DFT results

Formula & Symmetry & Theory & Result \\
\hline
Cd3STe2 & P31m & PBE+D3(BJ) & unit cell volume 377.4 Å³; number of atoms in the cell 12 \\
RbS & P$\bar{6}$2m & r²SCAN+rVV10 & cell volume V 406.0 Å³; number of atoms in the cell 12 \\
Nb$_3$IrPt$_2$ & P4/mmm & r²SCAN & unit-cell volume 96.36 Å³; number of formula units Z 1; volume per atom 16.06 Å³ \\
ScZrNi$_2$ & Amm2 & r²SCAN & conventional cell volume (8 atoms) 131.1 Å³ \\
LuY3C4Cl4 & Cm & r²SCAN+rVV10 & cell volume 465.6 Å³; number of formula units Z 2; volume per atom 19.40 Å³ \\
MgZnO2 & I41/amd & rigid-ion Morse (force field) & unit cell volume 148.6 Å³; number of formula units Z 4; volume per atom 9.289 Å³ \\
Sr$_5$Au$_2$Bi$_5$ & C2/m & r²SCAN+rVV10 & conventional cell volume (Z = 2) 783.4 Å³ \\
rock-salt ZnTe & Fm$\bar{3}$m & GGA-PBE & unit cell volume (8 atoms) 195.1 Å³; volume per atom 24.39 Å³ \\
chalcopyrite ZnGeP$_2$ & - & AM05 & unit-cell volume (16 atoms) 318.1 Å³ \\
Pb$_4$HgSeTe$_4$ & I4/mmm & GFN1-xTB (tight binding) & cell volume (Z = 2) 580.8 Å³ \\
OsC$_3$O$_3$Cl$_2$ & P3$_1$ & PBE0 & unit-cell volume 712.3 Å³; number of formula units Z 3 \\
FeCo$_4$Ga$_3$ & R$\bar{3}$m & GGA-PBEsol & unit cell volume (hexagonal axes) 271.5 Å³; number of formula units Z 3; volume per atom 11.31 Å³ \\
Ti3Ni & P4/mmm & r²SCAN & unit-cell volume (4 atoms) 60.44 Å³ \\
HfPtSi & Imm2 & LDA & unit cell volume (Z = 4) 191.0 Å³ \\
Cs$_2$TcFCl$_5$ & I4mm & PET-MAD-S 1.6 (machine-learned potential) & unit cell volume (18 atoms) 524.1 Å³ \\
KBi4S6 & Cmcm & r²SCAN+rVV10 & volume of the conventional unit cell (Z = 4) 1158 Å³; volume per atom 26.31 Å³ \\
CdZn5Te2SSe3 & Cm & Stillinger-Weber (force field) & unit cell volume (Z = 2) 599.7 Å³ \\
Sc$_4$In$_2$YGaN$_8$ & Immm & GGA-PBE & cell volume (32 atoms) 390.4 Å³; volume per atom 12.20 Å³ \\
CoRhO$_4$ & P2/m & HSE06+D3(BJ) & cell volume V 63.79 Å³; number of atoms in the cell 6; volume per atom 10.63 Å³ \\
α-quartz GeO$_2$ & - & rigid-ion Morse (force field) & unit-cell volume 149.6 Å³; number of formula units Z 3 \\
Hf$_5$Fe$_4$Pt & P4/mmm & r²SCAN & unit-cell volume (Z = 1) 161.3 Å³; volume per atom 16.13 Å³ \\
BaCu$_3$Ga & Imma & r²SCAN & unit cell volume 403.2 Å³; number of atoms in the cell 20 \\
TiTa$_3$ & P4/mmm & r²SCAN & unit cell volume 70.98 Å³; number of atoms in the cell 4 \\
MnBSi & P2$_1$/m & HSE06 & cell volume V (6 atoms) 58.00 Å³ \\
K$_3$HSe$_2$O$_8$ & C2/m & r²SCAN & unit cell volume (Z = 2) 431.5 Å³; volume per atom 15.41 Å³ \\
SrAlSi & P$\bar{6}$m2 & PET-MAD-S 1.6 (machine-learned potential) & unit-cell volume 74.48 Å³; number of atoms in the cell 3; volume per atom 24.83 Å³ \\
FeCo4Ga & C2/m & r²SCAN & unit cell volume (Z = 2) 137.8 Å³ \\
NaPSeTe & P3m1 & GGA-PBEsol & cell volume V (Z = 1) 123.9 Å³ \\
CdHgZn$_5$Te$_7$ & R3m & r²SCAN & conventional cell volume (hexagonal axes) 1278 Å³; number of atoms in the cell 42 \\
LiAgTiF$_6$ & P$\bar{3}$1c & r²SCAN & unit cell volume 237.1 Å³; number of atoms in the cell 18 \\
Ni$_5$SiSe$_2$ & I4/mmm & r²SCAN+D3(BJ) & cell volume (16 atoms) 220.1 Å³ \\
VMoSiGe3 & Cm & r²SCAN+SOC & cell volume V 343.7 Å³; number of atoms in the cell 24 \\